Y3Pt2Ga [P4/mmm] by mBEEF => unit cell volume 131.1 Å³, number of atoms in the cell 6
titanium tin selenide TiSnSe₄ [No. 10] by PBE+D3(BJ) => unit-cell volume (6 atoms) 140.1 Å³